{"compound": "Fe₅RhNi₂", "space_group": "I4/mmm, tetragonal", "method": "DFT-PBEsol", "density of states within about 0.2 eV of the Fermi level [states/eV per atom]": 1.174, "largest spin moment on one atom [μB]": 2.609}
{"compound": "I4/mmm In(110) on C2/c BiO2(11-1)", "method": "r2SCAN+rVV10", "shortest distance across [Å]": 2.10, "interface dipole [eV]": -0.64}
{"compound": "Hf₂Ti₂N₃", "space_group": "C2/m, monoclinic", "method": "DFT (r2SCAN)", "absorption of a small sphere in water (400 to 700 nm) [μm²/μm³]": 15, "absorption of a small sphere in water (700 to 1350 nm) [μm²/μm³]": 6.4}
{"compound": "BaZn(SeO₄)₂", "space_group": "R3̄, rhombohedral", "method": "DFT (r2SCAN)", "electron Frohlich coupling": 2.95, "electron polaron binding [meV]": 121, "electron polaron mass [m_e]": 0.92, "mean longitudinal polar phonon [meV]": 39}
{"compound": "η-Mo₄Ni₂C", "method": "DFT (r2SCAN)", "vibrational free energy (50 K) [meV/atom]": 46, "vibrational free energy (100 K) [meV/atom]": 44, "vibrational free energy (200 K) [meV/atom]": 31, "vibrational free energy (298 K) [meV/atom]": 8, "vibrational free energy (600 K) [meV/atom]": -101, "vibrational free energy (1000 K) [meV/atom]": -304}
{"compound": "SrYIr₄", "space_group": "F4̄3m, cubic", "method": "DFT-PBEsol", "remark": "without LO-TO splitting", "highest zone-center phonon [cm-1]": 211}
{"compound": "CsGdSiS₄", "space_group": "P2₁2₁2₁, orthorhombic", "method": "an estimate of Ce³⁺'s light (r2SCAN+U ΔSCF and a learned potential's force constants, scaled to measurement)", "estimated energy of Ce³⁺'s 5d-4f emission [eV]": 2.67}
{"compound": "LaYPtZn", "space_group": "Amm2", "method": "DFT (r2SCAN)", "unscreened plasma energy of free electrons [eV]": 3.58, "least unscreened plasma energy over polarisations [eV]": 2.97, "lowest plasmon [eV]": 9.68, "plasmonic quality −ε1/ε2 at 633 nm": 0.74, "sunlight absorbed by an opaque piece [%]": 39, "daylight through a 10 nm film [%]": 43}
{"compound": "TiTc(111) slab", "space_group": "Pm3̄m, cubic", "method": "DFT (r2SCAN)", "surface energy [J/m2]": 2.88}
{"compound": "WMo₂Te₆", "space_group": "P3m1, trigonal", "method": "r2SCAN and r2SCAN+rVV10", "remark": "signs depend on the cell's orientation", "ions' part of the Pockels coefficient (r33) [pm/V]": 0.05, "ions' part of the Pockels coefficient (r22) [pm/V]": 0.03, "ions' part of the Pockels coefficient (r51) [pm/V]": 0.00, "ions' part of the Pockels coefficient (r13) [pm/V]": 0.00}
{"compound": "Ho₃Tl₅", "space_group": "Cmcm, orthorhombic", "method": "DFT (r2SCAN)", "elastic constant (C11) [GPa]": 95.6, "elastic constant (C12) [GPa]": 57.3, "elastic constant (C13) [GPa]": 43.5, "elastic constant (C22) [GPa]": 92.8, "elastic constant (C23) [GPa]": 38.4, "elastic constant (C33) [GPa]": 98.6}
{"compound": "cubic AlP (110) on top of tetragonal CuAlSe₂ (110), lattice match 2", "method": "r2SCAN+rVV10 with dielectric-dependent hybrid r2SCAN band edges", "remark": "this method missed its lab check", "valence offset (film less substrate) [eV]": -0.38, "conduction offset (film less substrate) [eV]": -0.39}
{"compound": "Mg₁₅In", "space_group": "P6̄m2, hexagonal", "method": "DFT (r2SCAN)", "field gradient Vzz (In) [×10²¹ V/m²]": 0.77, "field gradient's asymmetry (In)": 0.00, "quadrupole coupling size (In) [MHz]": 14.4, "highest NQR line (In) [MHz]": 2.40}
{"compound": "Pb₄P₆N₁₂S", "space_group": "I4̄3m, cubic", "method": "DFT (r2SCAN)", "mean Bader basin volume (Pb) [Å³]": 24.1, "mean Bader basin volume (P) [Å³]": 3.5, "mean Bader basin volume (N) [Å³]": 16.3, "mean Bader basin volume (S) [Å³]": 36.0}
{"compound": "Na₂BeSiS₄", "space_group": "I4̄, tetragonal", "method": "DFT (r2SCAN)", "calculated least direct gap [eV]": 4.28}
{"compound": "Cr2GeTe6", "space_group": "P-31m", "method": "r2SCAN+rVV10", "elastic constant (C11) [GPa]": 84.7, "elastic constant (C12) [GPa]": 35.8, "elastic constant (C13) [GPa]": 35.4, "elastic constant (C33) [GPa]": 62.6, "elastic constant (C44) [GPa]": 18.1, "elastic constant (C15) [GPa]": 8.1}
{"compound": "Ba₅Mg", "space_group": "P4/mmm, tetragonal", "method": "DFT-PBEsol", "bulk modulus [GPa]": 10}
{"compound": "K₃Gd(C₂O₄)₃·3H₂O", "space_group": "P1̄, triclinic", "method": "r2SCAN+rVV10", "other spins edge below the valence band top [eV]": 0.00, "other spins edge above the conduction band bottom [eV]": 0.01}
{"compound": "Hf2Ti3C4", "space_group": "C2/m", "method": "DFT (r2SCAN)", "elastic constant (C11) [GPa]": 395, "elastic constant (C12) [GPa]": 84.2, "elastic constant (C13) [GPa]": 120, "elastic constant (C22) [GPa]": 439, "elastic constant (C23) [GPa]": 86.7, "elastic constant (C33) [GPa]": 413}
{"compound": "HgRu₂O₆", "space_group": "P3̄1m, trigonal", "method": "DFT (r2SCAN)", "electron effective mass [m_e]": 3.30}
{"compound": "Ti₂CoPt₉", "space_group": "P4/mmm, tetragonal", "method": "r2SCAN + spin-orbit coupling", "magnetic anisotropy constant [MJ/m³]": 0.63, "magnetic anisotropy energy [meV per magnetic atom]": 0.71}
{"compound": "Ca₂Hg₅Cd₅O₁₀(OH)₂Cl₂", "space_group": "R3m, rhombohedral", "method": "HSE06+D3", "calculated band gap with spin-orbit coupling [eV]": 2.41, "energy above competing phases [meV/atom]": 27}
{"compound": "pyrochlore scandium pyrosilicate", "system": "S interstitial (Sᵢ)", "method": "the study of a defect (r2SCAN, against HSE06's band edges)", "defect's formation energy in mid-gap, under the growth that favours it [eV]": 7.99, "interstitial's formation energy in mid-gap, from its element [eV]": 7.99}
{"compound": "a-Hf₃₃.₃₃O₆₆.₆₇", "system": "Hf-site Ga (Ga_Hf), mean over sites", "method": "hybrid DFT (HSE06)", "remark": "this method failed its lab check; a learned potential made the glass", "effective correlation energy U (charge -2) [eV]": -1.34}